Calculated properties

At the GGA-PBE level, K2ReH9 in P-62m shows a unit-cell edge length a of 9.601 angstrom and a unit-cell parameter c of 5.608 angstrom. As measured, it has a = 9.61, c = 5.51 Å (single crystal, X-ray diffraction). At the r2SCAN with HSE06 band edges level, a carbon interstitial defect (C_i) in α-trisilicon tetranitride (growth conditions most conducive to defect formation) shows a defect formation energy ΔH_D,q (q = +4, E_F = E_V) of 2.74 eV, a defect formation energy ΔH_D,q (q = +3, E_F = E_V) of 2.94 eV, a defect formation energy ΔH_D,q (q = +2, E_F = E_V) of 2.68 eV, a defect formation energy ΔH_D,q (q = +1, E_F = E_V) of 4.26 eV, a defect formation energy ΔH_D,q (q = 0, E_F = E_V) of 6.49 eV and a defect formation energy ΔH_D,q (q = -1, E_F = E_V) of 9.85 eV. According to r²SCAN, Cu(AsF6)F in Imma, orthorhombic has a formation enthalpy of -2.1 eV per atom. According to r²SCAN, LiEu(SO4)2 in P-4n2, tetragonal has a magnetic moment at the Eu site of 6.08 μB. At the HSE06 + SOC level, conduction electrons in cadmium hexafluorozirconate in Fm-3m, cubic shows a thermoelectric power (TEP) at 600 K with doping of 1e+18 per cubic centimetre of -534 μV K⁻¹, a thermoelectric power (TEP) at 600 K with doping of 1e+19 per cubic centimetre of -337 μV K⁻¹, a thermoelectric power (TEP) at 600 K with doping of 1e+20 per cubic centimetre of -156 μV K⁻¹ and a thermoelectric power (TEP) at 600 K with doping of 1e+21 per cubic centimetre of -51 μV K⁻¹. At the r²SCAN level, HfZr8 in P6/mmm, hexagonal shows a Hf 5d PDOS per atom integrated over occupied states of 2.8, an occupied Hf 5d band center relative to the Fermi level of -1.69 eV, a Zr 4d PDOS per atom integrated over occupied states of 3.1 and an occupied Zr 4d band center relative to the Fermi level of -1.54 eV. According to r2SCAN+rVV10 shifted to the HSE06 gap, C12H14Cl4N2O2U in P-1, triclinic has a refractive index extrapolated to infinite wavelength of 1.73, a high-frequency dielectric constant ε_∞ of 3.00, an index of refraction n for 589 nm light of 1.76, a long-wavelength birefringence of 0.216, a birefringence at 589 nm of 0.238 and a V_d of 32. According to r2SCAN+rVV10, Cs2KSbBr6 in P21/c, monoclinic has a nearest-neighbour bond length d(Sb–Br) of 2.80 angstrom, a nearest-neighbour bond length d(K–Br) of 3.14 angstrom and a nearest-neighbour bond length d(Cs–Br) of 3.59 angstrom. At the r²SCAN level, Pt14CuIn in Amm2, orthorhombic shows a DOS at the Fermi level of 1.30 per eV per atom. According to r²SCAN, KAgBe2F6 in C2/c, monoclinic has an electron density-of-states effective mass of 0.86 m_e, an electron effective density of states (Nc) at room temperature of 2e+19 per cm³, an energy offset of the second conduction band from the first of 2.52 eV, an effective mass of holes of 8.9 m_e, a m_dh* of 17 m_e and an effective density of states in the valence band at room temperature of 1.7e+21 per cm³. At the r2SCAN+rVV10 level, Ga3AlP2Sb2 in Pmm2, orthorhombic (remark: doubtful) shows an electron effective mass of 0.17 m_e. At the HSE06 level, the fluorine-calcium pair (F_O–Ca_Hf) in monoclinic hafnium(IV) oxide in P21/c, monoclinic (remark: the host may rearrange around Ca_Hf–F_O(+1); the host may rearrange around Ca_Hf(0)) shows a pairing energy (Fermi level at the host's own trapped hole's level, > 0 is attractive) of 0.47 eV.